DFT results

Task: estimate the r²SCAN+rVV10 result for 2L-NbTe$_2$I$_2$.
Answer: interlayer normal stiffness 35.4 GPa/nm, in-plane interlayer spring constant per unit area (k$_∥$) 8.77 GPa/nm and z$_{min}$(upper-layer nuclei) − z$_{max}$(lower-layer nuclei) 2.39 Å